Simulation summary

## AuPt₄ in C2/m, No. 12
hybrid DFT (HSE06) results
conventional cell volume (10 atoms): 155.8 Å³

## Mg₂BaN₂ in P3̄m1, No. 164
DFT (r2SCAN) results
conventional cell volume (5 atoms): 78.55 Å³

## Ag2PtCuAl2 in C2
hybrid DFT (HSE06) results
remark: doubtful: the cells may differ in a second way, such as a distortion that only some of them made, so their differences needn't come from the stated change
conventional cell volume (Z = 2): 187.7 Å³

## RhB₂ in Pmmn, No. 59
PET-MAD-S 1.6 (machine-learned potential) results
conventional cell volume (Z = 2): 55.03 Å³

## IrRu₃O₈ in Cmmm, No. 65
MACE-MPA-0 (machine-learned potential) results
conventional cell volume (24 atoms): 263.9 Å³

## cubic HfO₂ in Fm3̄m, No. 225
DFT (LDA) results
conventional cell volume (12 atoms): 124.1 Å³

## Zn₂SrAs₂ in P4/nmm, No. 129
PET-OMat-S (machine-learned potential) results
conventional cell volume: 219.2 Å³
number of formula units Z: 2

## cubic Lu₂O₃
DFT (r2SCAN) results
conventional cell volume: 1122 Å³
number of atoms in the cell: 80

## NaTbS2 in R-3m
MACE-MPA-0 (machine-learned potential) results
conventional cell volume (hexagonal axes, Z = 3): 280.7 Å³
volume per atom: 23.39 Å³

## Sc₂S₃ in R3̄, No. 148
DFT (PBEsol) results
conventional cell volume (hexagonal axes, 30 atoms): 631.6 Å³

## TiWSiGe₃ in C2, No. 5
r2SCAN+SOC results
conventional cell volume (12 atoms): 180.7 Å³

## ZrSiO4 in I41/amd
DFT (r2SCAN) results
conventional cell volume (24 atoms): 262.8 Å³

## Ag₃O in P6₃/mcm, No. 193
DFT (r2SCAN) results
conventional cell volume: 123.4 Å³
number of formula units Z: 2

## fcc Rh
PET-OMAD-S (machine-learned potential) results
conventional cell volume (4 atoms): 53.91 Å³

## ZrHf₃O₈ in P4̄m2, No. 115
PET-MAD-S 1.6+D3(BJ) (machine-learned potential) results
conventional cell volume: 132.8 Å³
number of formula units Z: 1

## TaN in P6₃/mmc, No. 194
optB88-vdW results
conventional cell volume: 43.23 Å³
number of formula units Z: 2
volume per atom: 10.81 Å³

## Cu₂HfYSi₄ in P4mm, No. 99
optB88-vdW results
conventional cell volume: 134.9 Å³
number of formula units Z: 1
volume per atom: 16.87 Å³

## CuRhMg₄ in I422, No. 97
hybrid DFT (HSE06) results
conventional cell volume (Z = 2): 217.9 Å³

## ZnRh₅Ca₂P₂ in P4/mbm, No. 127
DFT (r2SCAN) results
conventional cell volume: 311.6 Å³
number of formula units Z: 2

## Bi3As2Se2 in P-1
DFT (PBEsol) results
conventional cell volume: 197.3 Å³
number of atoms in the cell: 7

## ZrSc₂P₂H₂ in R3̄m, No. 166
DFT (r2SCAN) results
conventional cell volume (hexagonal axes): 307.9 Å³
number of atoms in the cell: 21

## Sc3PdPtIn3 in P-6
DFT (r2SCAN) results
conventional cell volume (8 atoms): 162.3 Å³

## cubic perovskite SnCsCl₃
r2SCAN+rVV10 results
conventional cell volume (5 atoms): 168.2 Å³

## MnCu₂SiS₄ in I4̄2m, No. 121
DFT (r2SCAN) results
conventional cell volume (Z = 2): 293.6 Å³

## GaAlY₆N₈ in C2/m, No. 12
PET-OMAD-S (machine-learned potential) results
conventional cell volume: 412.4 Å³
number of atoms in the cell: 32
volume per atom: 12.89 Å³

## CuRbO₂ in Cmcm, No. 63
DFT (r2SCAN) results
conventional cell volume (Z = 4): 310.7 Å³

## epsilon-TeI₄
DFT (r2SCAN) results
conventional cell volume: 3652 Å³
number of atoms in the cell: 80

## RbVF6 in R-3m
DFT (LDA) results
conventional cell volume (hexagonal axes): 336.2 Å³
number of formula units Z: 3

## TiTaCN in R3m, No. 160
SevenNet-0 (machine-learned potential) results
conventional cell volume (hexagonal axes, 12 atoms): 126.3 Å³

## WV₃B₈ in P6/mmm, No. 191
DFT (r2SCAN) results
conventional cell volume: 96.29 Å³
number of formula units Z: 1

## Sn₂GeSb in Cm, No. 8
DFT (PBEsol) results
conventional cell volume: 200.5 Å³
number of formula units Z: 2

## CdMgSe2 in P3m1
PET-OMat-S (machine-learned potential) results
conventional cell volume: 113.6 Å³
number of atoms in the cell: 4
volume per atom: 28.40 Å³